GeSi8C (space group R3m) by r²SCAN → unit cell volume (hexagonal axes) 552.9 Å³, number of atoms in the cell 30, volume per atom 18.43 Å³
ordered In0.25Sc0.75N (space group P-6m2) by PBE+D3(BJ)-ATM → volume of the conventional unit cell (8 atoms) 109.2 Å³
rock-salt scandium monophosphide (space group Fm-3m) by BLYP → unit cell volume 157.0 Å³, number of atoms in the cell 8
CsBaLa3Sb2Se3 (space group R3m) by HSE → volume of the conventional unit cell (hexagonal axes, 30 atoms) 1089 Å³
SrPtO3 (space group Imma) by r²SCAN → cell volume V (20 atoms) 250.3 Å³
CaLa2SnO6 (space group R-3) by GGA-PBEsol → unit cell volume (hexagonal axes) 430.9 Å³, number of formula units Z 3
Y2NbIr4Si3 (space group P-4m2) by r²SCAN → volume of the unit cell 173.1 Å³, number of atoms in the cell 10
Ca2CuZn2P3 (space group P63/mmc) by r²SCAN → conventional cell volume (16 atoms) 299.5 Å³
rock-salt AgBr (space group Fm-3m) by GFN1-xTB (tight binding) → unit cell volume 201.1 Å³, number of atoms in the cell 8, volume per atom 25.13 Å³
rock-salt lutetium monoselenide by r²SCAN → volume of the unit cell 176.1 Å³, number of formula units Z 4
TiPd2O6 (space group P-31m) by MACE-MPA-0 (machine-learned potential) → unit cell volume 96.88 Å³, number of atoms in the cell 9, volume per atom 10.76 Å³
Be2AlGaSi2N6 (space group P1) by HSE → volume of the conventional unit cell 109.1 Å³, number of formula units Z 1